Simulation summary

V12PdSi3 (Pmmm) / r2SCAN / V 3d partial density of states at the Fermi level per eV per V atom: 1.17 / Pd 4d partial density of states at the Fermi level per eV per Pd atom: 0.30 / Si 3p partial density of states at the Fermi level per eV per Si atom: 0.16
La3In2Si (P-3m1) / optPBE-vdW / volume: 29.2 Å³ per atom
GdPd2Si2 (I4/mmm) / r2SCAN / CIELAB lightness L*: 77 / color parameter b*: 14 / chroma C*: 14
Mg2Al2Te2Se3 (P-3m1) / r²SCAN+rVV10 / compression modulus: 34 GPa
anti-Ruddlesden–Popper Ca4As2O / r2SCAN / C11: 138 GPa / C12: 22.4 GPa / C13: 30.4 GPa / C33: 119 GPa / C44: 41.8 GPa / C66: 43.3 GPa
HfSn2GeO8 (Immm) / PBEsol (remark: without LO-TO splitting) / highest optical phonon frequency at Γ: 797 cm⁻¹
VPd3Pt4 (I4/mmm) / r2SCAN / net magnetic moment μ: 0.00 μB/atom
Ta3Pt2N (P4132) / r2SCAN / Ta 5d partial density of states at the Fermi level per eV per Ta atom: 0.71 / Pt 5d partial density of states at the Fermi level per eV per Pt atom: 0.38 / N 2p partial density of states at the Fermi level per eV per N atom: 0.088
BaAgSF (P4/nmm), free carriers (electrons) / r²SCAN with spin–orbit coupling / 900 K Seebeck coefficient when doped to 1e+18 carriers per cubic centimeter: -532 μV/K / 900 K Seebeck coefficient when doped to 1e+19 carriers per cubic centimeter: -336 μV/K / 900 K Seebeck coefficient when doped to 1e+20 carriers per cubic centimeter: -156 μV/K
Rh4Zn3In (R-3m) / r2SCAN / density of states at the Fermi level: 0.39 per eV per atom
Ca2Pt4SnGe3 (P-4m2) / r2SCAN / worst-axis resistivity scaling figure of merit ρ_0 × λ: 45.2 ×10⁻¹⁶ Ω m²
ZnIn2Te3S (P1) / r²SCAN+rVV10 and r²SCAN / hole polaron coupling constant (Froehlich alpha): 0.655 / E_b (hole polaron): 16 meV / average ħω_LO: 24 meV
Au8Al3 (R-3c) / r2SCAN / C11: 194 GPa / C12: 127 GPa / C13: 110 GPa / C33: 213 GPa / C44: 36.1 GPa / C14: 1.2 GPa
AgCu8 (P-31m), +1% uniaxial strain along [1-100], other dimensions held / PET-OMat-S (machine-learned potential) / energy relative to the unstrained structure: 0.762 meV atom⁻¹ / longitudinal stress in uniaxial tension (+) or compression (−): 1.928 GPa
La2MgAl (P4/mmm) / r2SCAN / mean atoms-in-molecules (AIM) basin volume for La: 28.5 Å^3 / mean atoms-in-molecules (AIM) basin volume for Mg: 28.7 Å^3 / mean atoms-in-molecules (AIM) basin volume for Al: 32.8 Å^3
Tl3Cu3Ta2S8 (C2) / DD-r²SCANH with spin-orbit coupling / computed energy band gap: 2.69 eV